Computed values

K₃PuO₄ (potassium plutonium oxide) (Cmmm) by r2SCAN+U -> volume of the conventional unit cell (Z = 2) 281.9 Å³
AuCu₂PS₄ (I4̄2m) by r2SCAN -> volume of the conventional unit cell (Z = 2) 292.3 Å³
intermetallic SrCaGa₂Sn₂ (P6₃/mmc) by r2SCAN -> volume of the conventional unit cell (12 atoms) 322.9 Å³, volume per atom 26.91 Å³
intermetallic Sr₂₀Ag₁₇Au₁₆ (Cm) by r2SCAN+rVV10 -> volume of the conventional unit cell (Z = 2) 2875 Å³
intermetallic PuAu₅ (P6/mmm) by SCAN+rVV10 -> volume of the conventional unit cell (6 atoms) 119.5 Å³
intermetallic NbPd₄ (I4/m) by PBEsol -> volume of the conventional unit cell 149.2 Å³, number of formula units Z 2, volume per atom 14.92 Å³
MgSnP₂ (magnesium tin phosphide) (R3m) by PBEsol -> volume of the conventional unit cell (hexagonal axes, Z = 3) 298.2 Å³
PtB (platinum boride) (R3̄m) by rev-vdW-DF2 -> volume of the conventional unit cell (hexagonal axes) 139.7 Å³, number of atoms in the cell 12
CuCN₂ (Cmcm) by PBEsol -> volume of the conventional unit cell 171.7 Å³, number of formula units Z 4, volume per atom 10.73 Å³
TlCoF₃ (thallium cobalt fluoride) (P4/mmm) by r2SCAN -> volume of the conventional unit cell (5 atoms) 69.30 Å³, volume per atom 13.86 Å³
Pb₂ZrNbO₆ (lead zirconium niobium oxide) (R3m) by PBEsol -> volume of the conventional unit cell (hexagonal axes) 415.2 Å³, number of formula units Z 3
GaBAsSb (R3m) by r2SCAN+rVV10 -> volume of the conventional unit cell (hexagonal axes, 12 atoms) 236.0 Å³, volume per atom 19.67 Å³
GeNbO (Amm2) by r2SCAN -> volume of the conventional unit cell (144 atoms) 2375 Å³
Y3Hf4N8 (C2/m) by r2SCAN -> volume of the conventional unit cell 408.6 Å³, number of atoms in the cell 30, volume per atom 13.62 Å³
intermetallic SmMn₂Pd₉ (R3̄m) by PBE -> volume of the conventional unit cell (hexagonal axes) 629.3 Å³, number of atoms in the cell 36, volume per atom 17.48 Å³
AgCd₂InS₄ (silver cadmium indium sulfide) (I4̄2m) by r2SCAN -> volume of the conventional unit cell (16 atoms) 400.1 Å³, volume per atom 25.01 Å³